DFT results

Task: estimate the PET-OMat-S (machine-learned potential) result for CaAuAs (P63/mmc).
Answer: unit cell volume (6 atoms) 137.9 Å³

Q: What does SevenNet-l3i5 (machine-learned potential) give for CdCuInS3 (Cm)?
A: The volume of the unit cell (Z = 2) is 278.9 Å³ and the volume per atom is 23.24 Å³.